Calculated properties

- Ti2NiRuSb2 (I-42d): r2SCAN+SOC (remark: The undoped crystal's own electrons and holes change the coefficient by 10 μV/K or more up to 10¹⁹ per cm³ at 600 K and up to 10²⁰ at 900 K, and the second set's often at heavier doping and lower temperature too. Those values, of which some even have their sign reversed, hang on the gap, and on giving electrons and holes the same relaxation time. HSE06 gives these bands a gap of 0.75 eV) intrinsic charge-carrier density (ni, 300 K) 3.8e+15 cm⁻³, intrinsic charge-carrier density (ni, 600 K) 1.4e+18 cm⁻³, intrinsic charge-carrier density (ni, 900 K) 1.5e+19 cm⁻³
- monoclinic AuCuS4 (#13), electrons: r2SCAN+SOC (remark: The undoped crystal's own electrons and holes change the coefficient by 10 μV/K or more up to 10¹⁸ per cm³ at 300 K, up to 10¹⁹ at 600 K and up to 10²⁰ at 900 K, and the second set's often at heavier doping and lower temperature too. Those values hang on the gap, and on giving electrons and holes the same relaxation time. r2SCAN usually makes a gap too narrow. HSE06 gives these bands a gap of 0.71 eV) max. power factor/τ (T = 300 K) 21 ×10¹⁰ W/(m K² s), max. power factor/τ (T = 600 K) 45 ×10¹⁰ W/(m K² s), max. power factor/τ (T = 900 K) 57 ×10¹⁰ W/(m K² s)